DFT results

Q: What does r2SCAN give for HoOs$_2$Si$_2$ (space group I4/mmm)?
A: The holmium 5d occupation number per atom is 2.1, the Ho 5d-band center vs. E$_F$ (occupied states) is -2.95 eV, the osmium 5d occupation number per atom is 7.3, the Os 5d-band center vs. E$_F$ (occupied states) is -2.71 eV, the silicon 3p occupation number per atom is 2.8 and the Si 3p-band center vs. E$_F$ (occupied states) is -4.04 eV.